First-principles data

r2SCAN gives Ti6Ir2C5 [R-3m, No. 166] a net magnetic moment μ of 0.0 μB/atom.

r2SCAN predicts that the (10-10) ScPtSn surface [P-62c, No. 190] (Sc-terminated, with Sc and 2 Pt beneath) has a scalar surface stress ½ Tr f (positive if tensile) of 1.7 N/m.

r2SCAN with spin–orbit coupling predicts that Zr2TiIn [C2/m, No. 12] has a Zr orbital magnetic moment (spin quantization axis along b) of -0.002 Bohr magnetons.

r2SCAN+rVV10 gives Y3As2Te [Immm, No. 71] an incompressibility of 78 GPa.

r2SCAN predicts that CeCu5Sn [Pnma, No. 62] has a N(EF) with SOC of 0.42 per eV per atom.

r2SCAN+rVV10 predicts that ordered HgSe0.2Te0.8 [R3m, No. 160] has an atomic volume of 34 A^3/atom.

r2SCAN predicts that Y2GeO5 [C2/c, No. 15] has a heat capacity per unit mass at constant volume and 298 K of 0.462 J/(g K).

r2SCAN+rVV10 predicts that ZnCl2 [Pna21] has a CBM effective mass of 0.45 m₀.